Simulation summary

Q: What does r2SCAN give for InSr2GeS5 (No. 36)?
A: The quadrupole coupling size (Ge) is 34.9 MHz and the highest NQR line (Ge) is 5.72 MHz.

Task: estimate the r2SCAN result for ZnNa2B2O5 (No. 15).
Answer: quadrupole coupling size (Zn) 5.43 MHz, highest NQR line (Zn) 1.62 MHz, field gradient Vzz (B) 2.63 ×10²¹ V/m², field gradient's asymmetry (B) 0.42, quadrupole coupling size (B) 2.58 MHz and highest NQR line (B) 1.33 MHz

Task: estimate the r2SCAN+rVV10 result for HfNaRbTe3 (No. 15).
Answer: quadrupole coupling size (Na) 1.11 MHz, highest NQR line (Na) 0.554 MHz, field gradient Vzz (Hf) 8.09 ×10²¹ V/m², field gradient's asymmetry (Hf) 0.86, quadrupole coupling size (Hf) 659 MHz and highest NQR line (Hf) 130 MHz

Task: estimate the r2SCAN result for Ag3GeBr2F6 (No. 12).
Answer: quadrupole coupling size (Br) 168 MHz and highest NQR line (Br) 84.4 MHz

Task: estimate the r2SCAN result for GaCoSc (No. 189).
Answer: quadrupole coupling size (Ga) 18.7 MHz and highest NQR line (Ga) 9.42 MHz

Task: estimate the r2SCAN result for AlZnCuNi (No. 99).
Answer: quadrupole coupling size (Cu) 4.33 MHz, highest NQR line (Cu) 2.17 MHz, field gradient Vzz (Zn) -0.10 ×10²¹ V/m², field gradient's asymmetry (Zn) 0.00, quadrupole coupling size (Zn) 0.305 MHz and highest NQR line (Zn) 0.092 MHz

Q: What does r2SCAN+U give for Mn2Ba2CsF11 (No. 139)?
A: The quadrupole coupling size (Ba) is 10.8 MHz, the highest NQR line (Ba) is 5.42 MHz, the field gradient Vzz (Mn) is -8.56 ×10²¹ V/m², the field gradient's asymmetry (Mn) is 0.00, the quadrupole coupling size (Mn) is 68.3 MHz and the highest NQR line (Mn) is 20.5 MHz.

Task: estimate the r2SCAN+rVV10 result for GeTaSe4 (No. 12).
Answer: quadrupole coupling size (Ta) 744 MHz and highest NQR line (Ta) 159 MHz

Task: estimate the r2SCAN result for InLa4 (No. 87).
Answer: quadrupole coupling size (In) 7.62 MHz and highest NQR line (In) 1.27 MHz

Task: estimate the r2SCAN result for Sn2InCu2 (No. 15).
Answer: quadrupole coupling size (In) 282 MHz, highest NQR line (In) 46.9 MHz, field gradient Vzz (Sn) 17.9 ×10²¹ V/m² and field gradient's asymmetry (Sn) 0.27

Task: estimate the r2SCAN result for CoReB (No. 62).
Answer: quadrupole coupling size (Co) 30.1 MHz, highest NQR line (Co) 6.22 MHz, field gradient Vzz (B) -0.30 ×10²¹ V/m², field gradient's asymmetry (B) 0.22, quadrupole coupling size (B) 0.298 MHz and highest NQR line (B) 0.150 MHz

Task: estimate the r2SCAN+rVV10 result for ordered Ba3Sb0.5AsP0.5 (No. 14).
Answer: quadrupole coupling size (As) 38.4 MHz, highest NQR line (As) 20.7 MHz, field gradient Vzz (P) 2.29 ×10²¹ V/m² and field gradient's asymmetry (P) 0.89

Q: What does r2SCAN give for Ni9Ta2La (No. 166)?
A: The quadrupole coupling size (Ta) is 783 MHz and the highest NQR line (Ta) is 168 MHz.

Q: What does r2SCAN give for MnCaSe2 (No. 166)?
A: The quadrupole coupling size (Mn) is 3.98 MHz, the highest NQR line (Mn) is 1.19 MHz, the field gradient Vzz (Se) is -1.68 ×10²¹ V/m² and the field gradient's asymmetry (Se) is 0.13.

Q: What does r2SCAN+rVV10 give for SnGa4Ba4Se12 (No. 114)?
A: The quadrupole coupling size (Ga) is 11.8 MHz, the highest NQR line (Ga) is 6.43 MHz, the field gradient Vzz (Sn) is -3.13 ×10²¹ V/m² and the field gradient's asymmetry (Sn) is 0.00.

Q: What does r2SCAN give for Pd14MnV (No. 123)?
A: The quadrupole coupling size (Mn) is 1.57 MHz and the highest NQR line (Mn) is 0.470 MHz.

Q: What does r2SCAN give for RuCoS4 (No. 14)?
A: The quadrupole coupling size (Ru) is 36.8 MHz and the highest NQR line (Ru) is 10.4 MHz.

Q: What does r2SCAN give for K3GeO3(NH2) (P-1)?
A: The quadrupole coupling size (N) is 2.99 MHz and the highest NQR line (N) is 2.57 MHz.

Q: What does r2SCAN+rVV10 give for CuLa2CsSeS3 (No. 63)?
A: The quadrupole coupling size (La) is 13.4 MHz, the highest NQR line (La) is 2.87 MHz, the field gradient Vzz (Cu) is -1.60 ×10²¹ V/m², the field gradient's asymmetry (Cu) is 0.10, the quadrupole coupling size (Cu) is 8.49 MHz and the highest NQR line (Cu) is 4.25 MHz.

Q: What does r2SCAN+rVV10 give for AlInSr2Se5 (No. 36)?
A: The quadrupole coupling size (Al) is 3.77 MHz and the highest NQR line (Al) is 1.02 MHz.

Q: What does r2SCAN+U give for ZrNpSr2O6 (No. 12)?
A: The quadrupole coupling size (Zr) is 10.0 MHz and the highest NQR line (Zr) is 3.01 MHz.

Task: estimate the r2SCAN result for Mo2GaNaO8 (No. 15).
Answer: quadrupole coupling size (Ga) 11.4 MHz, highest NQR line (Ga) 5.74 MHz, field gradient Vzz (Mo) 4.98 ×10²¹ V/m², field gradient's asymmetry (Mo) 0.41, quadrupole coupling size (Mo) 2.65 MHz and highest NQR line (Mo) 0.770 MHz

Q: What does r2SCAN give for La2GaGe6 (C2/m)?
A: The quadrupole coupling size (Ga) is 16.4 MHz and the highest NQR line (Ga) is 8.34 MHz.

Task: estimate the r2SCAN result for Ba2Pt4ZnSb3 (P-4m2).
Answer: quadrupole coupling size (Zn) 11.6 MHz and highest NQR line (Zn) 3.47 MHz

Task: estimate the r2SCAN+U+rVV10 result for CdCuCs2Br6 (No. 139).
Answer: quadrupole coupling size (Cu) 54.3 MHz, highest NQR line (Cu) 27.2 MHz, field gradient Vzz (Cd) -14.5 ×10²¹ V/m² and field gradient's asymmetry (Cd) 0.00

Task: estimate the r2SCAN result for Pd2PtCu2Au2 (C2/m).
Answer: quadrupole coupling size (Cu) 4.47 MHz and highest NQR line (Cu) 2.43 MHz

Q: What does r2SCAN+U give for Rb3Cu2InF9 (C2/m)?
A: The quadrupole coupling size (In) is 52.3 MHz and the highest NQR line (In) is 8.69 MHz.

Task: estimate the r2SCAN result for Pt5MnSb (No. 123).
Answer: quadrupole coupling size (Sb) 46.6 MHz and highest NQR line (Sb) 14.0 MHz

Task: estimate the r2SCAN result for OsSrK2O6 (No. 87).
Answer: quadrupole coupling size (Sr) 0.864 MHz and highest NQR line (Sr) 0.144 MHz

Q: What does r2SCAN give for MgKBO3 (No. 198)?
A: The quadrupole coupling size (Mg) is 0.419 MHz, the highest NQR line (Mg) is 0.126 MHz, the field gradient Vzz (B) is 2.56 ×10²¹ V/m², the field gradient's asymmetry (B) is 0.00, the quadrupole coupling size (B) is 2.51 MHz and the highest NQR line (B) is 1.26 MHz.

Task: estimate the r2SCAN+rVV10 result for ordered CsBr0.2Cl0.8 (No. 87).
Answer: quadrupole coupling size (Cl) 0.448 MHz and highest NQR line (Cl) 0.225 MHz

Q: What does r2SCAN give for CaPdZnGa2 (I-4m2)?
A: The quadrupole coupling size (Zn) is 0.852 MHz, the highest NQR line (Zn) is 0.256 MHz, the field gradient Vzz (Ga) is -1.78 ×10²¹ V/m², the field gradient's asymmetry (Ga) is 0.63, the quadrupole coupling size (Ga) is 7.38 MHz and the highest NQR line (Ga) is 3.92 MHz.